Calculated properties

crystal; space group; theory; remark; double layer's capacitance in RPBE [μF/cm²]; potential of zero charge in RPBE [V]
Fe3Co; P4/mmm; RPBE; on (100); 24.4; -0.22